Calculated properties

## Na5InSe4 (space group P21/m)
DFT-PBEsol results
orientationally averaged effective hole mass (harmonic average): 0.462 m0

## CsYZnTe3 (space group Cmcm, no. 63)
DFT-PBE results
ΔHf: -1.12 eV/atom